Calculated properties

[phonons alone in r2SCAN, at 300 K] C15 CaPd2: r2SCAN electron mean free path at 300 K = 8.4 nm
[r²SCAN] MoN2W in No. 156: mean atomic volume = 11.7 Å³ per atom
[GGA-PBEsol] AlRh in No. 156 (remark: doubtful): Fermi velocity averaged over the Fermi surface = 4.603 10⁵ m/s
[r2SCAN+rVV10] CNb4Ru2 in No. 123: mean atomic volume = 15.0 Å³ per atom
[r²SCAN] K3TmU3O12 in R-3m: calculated density = 6.50 g/cm^3, decomposition energy ΔE_d (compound minus competing phases) = 34 meV atom⁻¹
[HSE06+D3] PdS6Ta2 in No. 12: enthalpy of formation = -0.97 eV/atom
[GGA-PBEsol] Hf3N4V in No. 221 (remark: not the ground state): mean atomic volume = 10.9 Å³ per atom
[GGA-PBEsol] LiMoO3 in No. 161, wavelength: 633, thickness: 10: lowest of the three principal plasma energies = 4.46 eV, intermediate principal plasma energy normalized to the largest = 0.88, optical transmission window width above the lowest-energy plasmon = 1.02 eV, optical reflectivity at a wavelength of 633 nm = 22 %, −ε_1/ε_2 at 633 nm = 0.07, L* = 35
[r²SCAN] Li2Mn3O6 in C2/m: enthalpy of formation = -2.14 eV/atom
[r²SCAN] KCdInP2 in I-4m2: calculated density = 4.10 g/cm^3, decomposition energy ΔE_d (compound minus competing phases) = 92 meV atom⁻¹, atomisation energy per atom = 2.57 eV/atom
[revPBE] NiPtSi2Ti2 in No. 11: DOS near E_F (about ±0.4 eV) = 0.507 states/eV per atom
[r²SCAN] 3C-CSi, uniaxial [110] strain of -2%: direction-averaged hole mass m_h (harmonic mean) = 0.489 m_0, strain-induced change in total energy = 6.760 meV atom⁻¹, σ_uniaxial (tensile > 0) = -10.25 GPa [expt.: unstrained CSi (3C, F-43m): hole mass = 0.45 m_e]
[HSE] TbBiTe3 in Fddd (remark: 4f levels left out): calculated band gap E_g = 0.95 eV
[r2SCAN+rVV10] Ag2F4Hg in No. 96: calculated Kane energy at the minimum direct band gap = 0.00 eV
[r2SCAN+U] Ac2MnNiO6 in No. 148: enthalpy of formation = -2.84 eV/atom
[GGA-PBEsol] MgBeSe2 in P3m1: calculated smallest valence-to-conduction band gap at the same k-point = 2.558 eV
[GGA-PBE] AuCs2NbSe4 in No. 70: calculated density = 4.90 g/cm^3, decomposition energy ΔE_d (compound minus competing phases) = -24 meV atom⁻¹, atomisation energy per atom = 3.70 eV/atom
[DFT-LDA] CsCl-type AgCd, [111] axis strained by +2.4%, remaining dimensions unchanged: calculated band gap E_g = 0.00 eV [expt.: unstrained AgCd (Pm-3m): band gap = 0 eV (metallic, no gap)]
[PBE+D3(BJ)] CdI2-type HfSe2, 2D slab, layer count 2: energy of cleavage = 0.46 J/m²
[r²SCAN] Mo3Ni in Pm-3m: single-crystal elastic constant C44 = 139.1 GPa, ν_VRH = 0.362, polycrystalline longitudinal sound velocity = 5.964 km/s, polycrystalline transverse sound velocity = 2.775 km/s, Debye temperature derived from elastic moduli = 383.4 K
[PET-OMAD-S (machine-learned potential)] ZrHfN2 in R-3m: enthalpy of formation = -1.97 eV/atom
[rev-vdW-DF2] BiSBr in Pnma: calculated density = 5.93 g/cm^3, decomposition energy ΔE_d (compound minus competing phases) = 34 meV atom⁻¹ [expt.: density = 6.83 g/cm³ (298 K, X-ray)]
[r²SCAN] B2OsPrRe in No. 22 (remark: 4f moments left out): net spin moment = 0.00 μB per atom
[r²SCAN] LiLuO2 in No. 141: enthalpy of formation = -3.17 eV/atom